DFT results

* amorphous Co90B10: r²SCAN (remark: a learned potential made the glass; some cells are partly ordered; this method failed its lab check) vibrational thermal conductivity at 300 K 0.97 W/(m K)